Simulation summary

cubic Mn₂PdS₄ (Fd3̄m) was studied in DFT-r2SCAN, where its magnetic moment per formula unit equals 6.08 μB.